DFT results

Li2MoF6 in P312, trigonal | OFR2 | volume of the unit cell 98.03 Å³ | number of formula units Z 1 | volume per atom 10.89 Å³
PdSi in P213, cubic | PBEsol | volume of the unit cell 112.1 Å³ | number of atoms in the cell 8 | volume per atom 14.01 Å³
ZrS2 in I41/amd | PBEsol | volume of the unit cell 275.4 Å³ | number of atoms in the cell 12 | volume per atom 22.95 Å³
CuRh2Se4 in Fd-3m, cubic | PBEsol | volume of the unit cell 1076 Å³ | number of formula units Z 8
SnGeSi6 in R3m, rhombohedral | LDA | volume of the unit cell (hexagonal axes) 520.3 Å³ | number of formula units Z 3
CePt2B2 in Fddd, orthorhombic | r2SCAN | volume of the unit cell 630.4 Å³ | number of formula units Z 8
Co3Bi in P-1, triclinic | r2SCAN+rVV10 | volume of the unit cell 1061 Å³ | number of formula units Z 16
InSb3Te6 in R3m, rhombohedral | vdW-DF-C09 | volume of the unit cell (hexagonal axes) 959.3 Å³ | number of formula units Z 3 | volume per atom 31.98 Å³
In3Au2Sb3P2 in C2/m, monoclinic | r2SCAN | volume of the unit cell (Z = 2) 465.1 Å³
AgCdGaTe3 in Cc, monoclinic | r2SCAN | volume of the unit cell 773.5 Å³ | number of formula units Z 4 | volume per atom 32.23 Å³
PbHgS2 in I4/mcm, tetragonal | LDA | volume of the unit cell 345.2 Å³ | number of formula units Z 4
Nb2MoO6 in P21/m | r2SCAN | volume of the unit cell (Z = 4) 405.0 Å³